{"formula": "amorphous SiO2/largely crystalline HfO2 with an oxide layer of 75% Dy and 25% Ti", "xc": "DFT-r2SCAN", "remark": "a learned potential made the glass", "gate threshold voltage shift [V]": -0.188, "additional thickness [angstrom]": 2.526, "(E − E_crystalline oxide) per cation [eV]": -0.018}
{"formula": "amorphous-SiO2/mostly crystalline HfO2 interface with an oxide layer of Ge and Sc in a 75:25 ratio", "xc": "DFT-r2SCAN", "remark": "a learned potential made the glass", "gate threshold voltage shift [V]": -0.176, "additional thickness [angstrom]": 2.555, "(E − E_crystalline oxide) per cation [eV]": 0.319}
{"formula": "amorphous SiO2/HfO2 stack with an oxide layer whose cations are 75% aluminum and 25% indium", "xc": "DFT-r2SCAN", "remark": "a learned potential made the glass", "gate threshold voltage shift [V]": 0.015, "additional thickness [angstrom]": 2.10, "(E − E_crystalline oxide) per cation [eV]": 0.422}
{"formula": "amorphous SiO2/HfO2 stack with an oxide layer whose cations are 75% vanadium and 25% gallium", "xc": "DFT-r2SCAN", "remark": "a learned potential made the glass", "gate threshold voltage shift [V]": -0.166, "additional thickness [angstrom]": 3.27, "(E − E_crystalline oxide) per cation [eV]": -0.045}
{"formula": "amorphous SiO2/HfO2 with an oxide layer of 75% Ca and 25% Tm", "xc": "DFT-r2SCAN", "remark": "a learned potential made the glass", "gate threshold voltage shift [V]": -0.777, "additional thickness [angstrom]": 2.16, "(E − E_crystalline oxide) per cation [eV]": -0.443}
{"formula": "amorphous SiO2/HfO2 with an oxide layer of 50% Y and 50% Zr", "xc": "DFT-r2SCAN", "remark": "a learned potential made the glass", "gate threshold voltage shift [V]": -0.286, "additional thickness [angstrom]": 2.60, "(E − E_crystalline oxide) per cation [eV]": 0.151}
{"formula": "amorphous SiO2/largely crystalline HfO2 with an oxide layer of 50% C and 50% Sr", "xc": "DFT-r2SCAN", "remark": "a learned potential made the glass", "gate threshold voltage shift [V]": -0.908, "additional thickness [angstrom]": 3.032, "(E − E_crystalline oxide) per cation [eV]": -0.780}
{"formula": "amorphous SiO2/largely crystalline HfO2 with an oxide layer of U, at 10.9×10¹⁴ cations/cm²", "xc": "DFT-r2SCAN", "remark": "a learned potential made the glass; this method failed its lab check", "gate threshold voltage shift [V]": -0.301, "additional thickness [angstrom]": 6.267, "(E − E_crystalline oxide) per cation [eV]": 0.376}
{"formula": "amorphous SiO2/largely crystalline HfO2 with an oxide layer of 50% Ca and 50% Pr", "xc": "DFT-r2SCAN", "remark": "a learned potential made the glass", "gate threshold voltage shift [V]": -0.807, "additional thickness [angstrom]": 2.442, "(E − E_crystalline oxide) per cation [eV]": -0.527}
{"formula": "amorphous SiO2/HfO2 with an oxide layer of 75% Ac and 25% Cs", "xc": "DFT-r2SCAN", "remark": "a learned potential made the glass", "gate threshold voltage shift [V]": -0.971, "additional thickness [angstrom]": 3.51, "(E − E_crystalline oxide) per cation [eV]": -0.854}